| Crystal | Space group | Method | Result |
|---|---|---|---|
| ordered Zr0.25Ti0.75O2 | P3m1, no. 156 | GFN1-xTB (tight binding) | volume of the unit cell (12 atoms) 273.9 Å³; volume per atom 22.82 Å³ |
| (BrCl)2(BrF3) | Cm, no. 8 | r2SCAN+rVV10 | volume of the unit cell (Z = 2) 373.8 Å³; volume per atom 23.36 Å³ |